r2SCAN+rVV10 run on AsBiTe2Y4 (P2/m) finished: unscreened free-carrier plasma energy ħω_p = 3.71 eV, unscreened plasma energy (minimum over polarisation directions) = 3.37 eV, lowest volume plasmon energy E_p = 1.37 eV, photon-energy span of the clear window above the plasmon = 0.00 eV, α_s (opaque sample) = 62 %, T_vis of a 10 nm film = 52 %